Simulation summary

| formula | space group | functional | result |
|---|---|---|---|
| TiWC$_2$ | Pnma, No. 62 | r²SCAN | unit cell volume 170.9 Å³; number of formula units Z 4; volume per atom 10.68 Å³ |
| RhAuIn$_4$ | P4/mmm, No. 123 | SevenNet-0 (machine-learned potential) | unit cell volume (Z = 1) 140.3 Å³ |
| Rb$_4$PbP$_2$ | R$\bar{3}$m, No. 166 | HISS | unit cell volume (hexagonal axes) 881.2 Å³; number of formula units Z 3; volume per atom 41.96 Å³ |
| stannite Cu2ZnGeS4 | I-42m | optB88-vdW | unit cell volume 310.4 Å³; number of formula units Z 2; volume per atom 19.40 Å³ |